Calculated properties

CaLa2CoO6 in #2; r2SCAN+U; electron mass (at 19° from a) 12 m_e; electron mass (at 20° from the normal to the ac plane) 20 m_e
AgPSe3 in #12; r2SCAN+rVV10; electron mass (at 11° from the normal to the bc plane) 0.47 m_e; electron mass (along b) 0.77 m_e; electron mass (at 11° from c) 2.0 m_e
K3Al2P3 in #11; r2SCAN+rVV10; electron mass (along b) 0.64 m_e; electron mass (at 2° from c) 0.88 m_e; electron mass (at 2° from the normal to the bc plane) 7.8 m_e
Cs2RbYCl6 in Pmmn; r2SCAN+rVV10; electron mass (along c) 0.59 m_e; electron mass (along a) 0.80 m_e; electron mass (along b) 0.95 m_e
CaBi2ScO6 in #146; r²SCAN; electron mass (in the ab plane) 1.2 m_e; electron mass (along c) 1.0 m_e
Rb3Al2As3 in #11; r2SCAN+rVV10; electron mass (along b) 0.27 m_e; electron mass (at 8° from c) 0.29 m_e; electron mass (at 8° from the normal to the bc plane) 0.58 m_e
Ba3ZnRu2O9 in P-3m1; r²SCAN; electron mass (in the ab plane) 2.4 m_e; electron mass (along c) 5.9 m_e
Ba2CrHO3 in Immm; r²SCAN; electron mass (along a) 0.23 m_e; electron mass (along b) 7.6 m_e
Bi4ZnO9 in #13; r²SCAN; electron mass (at 12° from the normal to the bc plane) 0.77 m_e; electron mass (along b) 1.5 m_e; electron mass (at 12° from c) 4.1 m_e
Sr3Mn2VO9 in P2/c; r2SCAN+U; electron mass (at 4° from [101]) 0.25 m_e; electron mass (at 24° from [10−1]) 2.1 m_e; electron mass (along b) 35 m_e
FeV5O12 in #1; r2SCAN+U; electron mass (at 9° from a) 3.0 m_e; electron mass (at 13° from the normal to the ab plane) 5.7 m_e; electron mass (at 9° from the normal to the ac plane) 18 m_e
RbKEu2As2 in #99; r2SCAN+rVV10; electron mass (in the ab plane) 0.89 m_e; electron mass (along c) 0.66 m_e
RhTeAt in #12; r2SCAN+rVV10; electron mass (at 8° from c) 0.16 m_e; electron mass (along b) 0.31 m_e; electron mass (at 8° from the normal to the bc plane) 0.46 m_e
Cs2KBO3 in #5; r²SCAN; electron mass (at 2° from the normal to the bc plane) 0.49 m_e; electron mass (along b) 0.53 m_e; electron mass (at 2° from c) 0.59 m_e
ThOsH6 in R-3m; r²SCAN; electron mass (in the ab plane) 1.1 m_e; electron mass (along c) 0.90 m_e
C14H16O2Pd in #20; r2SCAN+rVV10; electron mass (along c) 4.1 m_e; electron mass (along b) 9.0 m_e; electron mass (along a) 32 m_e
La2GeBrCl in P3m1; r2SCAN+rVV10; electron mass (in the ab plane) 0.34 m_e; electron mass (along c) 0.82 m_e
Na2H2P2O6·6H2O in #15; r2SCAN+rVV10; electron mass (along b) 0.70 m_e; electron mass (normal to the bc plane) 0.73 m_e; electron mass (along c) 1.1 m_e
Zn2SiS4 in I-42m; r²SCAN; electron mass (in the ab plane) 0.27 m_e; electron mass (along c) 0.84 m_e
MnCrNbO6 in #102; r2SCAN+U; electron mass (in the ab plane) 1.2 m_e; electron mass (along c) 5.8 m_e
CaPb2P2 in #194; r2SCAN+rVV10; electron mass (in the ab plane) 0.26 m_e; electron mass (along c) 0.33 m_e
Bi2MgMnO6 in #146; r2SCAN+U; electron mass (in the ab plane) 0.96 m_e; electron mass (along c) 1.0 m_e
Sr2Cu3O4Cl2 in #139; r²SCAN; electron mass (in the ab plane) 0.71 m_e
RhSbSe3 in #62; r²SCAN; electron mass (along c) 0.50 m_e; electron mass (along a) 0.66 m_e; electron mass (along b) 0.82 m_e